EuPuF6 [No. 166] by r2SCAN+U => absorption cross section per unit volume of a small sphere in water from 400 to 700 nm 1.0 μm²/μm³, absorption cross section per unit volume of a small sphere in water from 700 to 1350 nm 0.53 μm²/μm³
Y3RhAl3Sn2 [No. 189] by r2SCAN => absorption cross section per unit volume of a small sphere in water from 400 to 700 nm 11 μm²/μm³, absorption cross section per unit volume of a small sphere in water from 700 to 1350 nm 4.0 μm²/μm³
Mg4PtSn3 [No. 123] by r2SCAN => absorption cross section per unit volume of a small sphere in water from 400 to 700 nm 14 μm²/μm³, absorption cross section per unit volume of a small sphere in water from 700 to 1350 nm 1.4 μm²/μm³
La3YSb2 [No. 71] by r2SCAN+rVV10 => absorption cross section per unit volume of a small sphere in water from 400 to 700 nm 18 μm²/μm³, absorption cross section per unit volume of a small sphere in water from 700 to 1350 nm 8.2 μm²/μm³
Zr2TiAgO [P4/mmm] by r2SCAN => absorption cross section per unit volume of a small sphere in water from 400 to 700 nm 17 μm²/μm³, absorption cross section per unit volume of a small sphere in water from 700 to 1350 nm 5.4 μm²/μm³
Ag2Nb3TeSe6 [No. 38] by r2SCAN => absorption cross section per unit volume of a small sphere in water from 400 to 700 nm 10 μm²/μm³, absorption cross section per unit volume of a small sphere in water from 700 to 1350 nm 2.2 μm²/μm³
Mn6Ni16P7 [No. 225] by r2SCAN => absorption cross section per unit volume of a small sphere in water from 400 to 700 nm 15 μm²/μm³, absorption cross section per unit volume of a small sphere in water from 700 to 1350 nm 4.5 μm²/μm³
La2Pd4CuP3 [No. 115] by r2SCAN => absorption cross section per unit volume of a small sphere in water from 400 to 700 nm 16 μm²/μm³, absorption cross section per unit volume of a small sphere in water from 700 to 1350 nm 7.9 μm²/μm³
SmCuGa3 [I4mm] by r2SCAN => absorption cross section per unit volume of a small sphere in water from 400 to 700 nm 12 μm²/μm³, absorption cross section per unit volume of a small sphere in water from 700 to 1350 nm 4.5 μm²/μm³
CaMg6Ag6 [No. 71] by r2SCAN => absorption cross section per unit volume of a small sphere in water from 400 to 700 nm 26 μm²/μm³, absorption cross section per unit volume of a small sphere in water from 700 to 1350 nm 1.5 μm²/μm³
Ba3Ni2Sn7 [Cmmm] by r2SCAN => absorption cross section per unit volume of a small sphere in water from 400 to 700 nm 17 μm²/μm³, absorption cross section per unit volume of a small sphere in water from 700 to 1350 nm 6.3 μm²/μm³
Fe4Rh [No. 139] by r2SCAN => absorption cross section per unit volume of a small sphere in water from 400 to 700 nm 12 μm²/μm³, absorption cross section per unit volume of a small sphere in water from 700 to 1350 nm 5.4 μm²/μm³
GeNb3O6 [No. 193] by r2SCAN => absorption cross section per unit volume of a small sphere in water from 400 to 700 nm 4.1 μm²/μm³, absorption cross section per unit volume of a small sphere in water from 700 to 1350 nm 1.5 μm²/μm³
TaV2Ga2 [No. 127] by r2SCAN => absorption cross section per unit volume of a small sphere in water from 400 to 700 nm 13 μm²/μm³, absorption cross section per unit volume of a small sphere in water from 700 to 1350 nm 4.6 μm²/μm³
ZrAuGe [No. 62] by r2SCAN => absorption cross section per unit volume of a small sphere in water from 400 to 700 nm 12 μm²/μm³, absorption cross section per unit volume of a small sphere in water from 700 to 1350 nm 4.7 μm²/μm³
Hf2MoB2 [No. 127] by r2SCAN => absorption cross section per unit volume of a small sphere in water from 400 to 700 nm 14 μm²/μm³, absorption cross section per unit volume of a small sphere in water from 700 to 1350 nm 5.8 μm²/μm³
Hf2Rh2Au [No. 127] by r2SCAN => absorption cross section per unit volume of a small sphere in water from 400 to 700 nm 14 μm²/μm³, absorption cross section per unit volume of a small sphere in water from 700 to 1350 nm 6.3 μm²/μm³
La2AlSn2 [No. 71] by r2SCAN => absorption cross section per unit volume of a small sphere in water from 400 to 700 nm 14 μm²/μm³, absorption cross section per unit volume of a small sphere in water from 700 to 1350 nm 4.5 μm²/μm³
MgHf3Ru2 [No. 123] by r2SCAN => absorption cross section per unit volume of a small sphere in water from 400 to 700 nm 14 μm²/μm³, absorption cross section per unit volume of a small sphere in water from 700 to 1350 nm 3.2 μm²/μm³
Ba2RhPd3Sn4 [P-4m2] by r2SCAN => absorption cross section per unit volume of a small sphere in water from 400 to 700 nm 32 μm²/μm³, absorption cross section per unit volume of a small sphere in water from 700 to 1350 nm 5.5 μm²/μm³
Y5Ge2B8 [No. 127] by r2SCAN => absorption cross section per unit volume of a small sphere in water from 400 to 700 nm 16 μm²/μm³, absorption cross section per unit volume of a small sphere in water from 700 to 1350 nm 6.8 μm²/μm³
CuAg2In2 [No. 15] by r2SCAN => absorption cross section per unit volume of a small sphere in water from 400 to 700 nm 9.6 μm²/μm³, absorption cross section per unit volume of a small sphere in water from 700 to 1350 nm 2.2 μm²/μm³
BaAg4F12 [No. 229] by r2SCAN => absorption cross section per unit volume of a small sphere in water from 400 to 700 nm 77 μm²/μm³, absorption cross section per unit volume of a small sphere in water from 700 to 1350 nm 14 μm²/μm³
CaPd5Sb2 [No. 71] by r2SCAN => absorption cross section per unit volume of a small sphere in water from 400 to 700 nm 25 μm²/μm³, absorption cross section per unit volume of a small sphere in water from 700 to 1350 nm 6.4 μm²/μm³